[HSE06 + SOC] TeSe2 (P21), holes: highest power factor over relaxation time (300 K) = 11 ×10¹⁰ W/(m K² s), highest power factor over relaxation time (600 K) = 29 ×10¹⁰ W/(m K² s), highest power factor over relaxation time (900 K) = 45 ×10¹⁰ W/(m K² s)
[DFT (r2SCAN)] CrAlP (I4mm): field gradient Vzz (Cr) = -1.82 ×10²¹ V/m², field gradient's asymmetry (Cr) = 0.00, quadrupole coupling size (Cr) = 6.59 MHz, highest NQR line (Cr) = 3.29 MHz, field gradient Vzz (Al) = -2.18 ×10²¹ V/m², field gradient's asymmetry (Al) = 0.00
[DFT (r2SCAN)] GaSiP₃ (Pnma, orthorhombic): bulk modulus = 80 GPa
[DFT (r2SCAN)] Cu₃LaSe₃ (P-31m, trigonal): hole mass (in the ab plane) = 0.53 m_e, hole mass (along c) = 1.1 m_e
[r2SCAN+rVV10] Pu₂URb₃Te₆ (C2/m, monoclinic): hole mass (along a) = 1.9 m_e, hole mass (along b) = 2.9 m_e, hole mass (normal to the ab plane) = 37 m_e
[DFT (r2SCAN)] Rh₂LaAs (Cmcm, orthorhombic): bulk modulus = 137 GPa
[r2SCAN+U+rVV10] Ge₂VF₈ (P-1, triclinic): Neel temperature = 0.68 K, mean field temperature = 1.5 K, Curie Weiss temperature = -1.1 K, magnon bandwidth = 0.88 meV, fastest magnon speed = 0.53 km/s, slowest magnon speed = 0.11 km/s
[DFT (LDA)] Cr2Tl (I4/mmm): lowest optical phonon at the zone centre (negative if imaginary) = 123.3 cm⁻¹
[DFT (r2SCAN)] GaHf₄C₂ (Cmcm, orthorhombic): colour CIELAB (L*) = 71, colour CIELAB (a*) = 1, colour CIELAB (b*) = 0.00, colour CIELAB (C*) = 1
[dielectric-dependent PBE0] amorphous Al0.6Er0.4O1.5 on Si (remark: a learned potential made the glass; this method failed its lab check; 4f levels left out): theoretical insulator gap = 6.542 eV
[r2SCAN with HSE06 band edges] Ta2Pt3Se8 (Pbam), Ti on Ta's site, in the growth that favours it most: formation energy with Fermi level in mid gap = 0.34 eV
[DFT (r2SCAN)] SnFeNbLi (F-43m, cubic): mean electron effective mass = 0.48 electron masses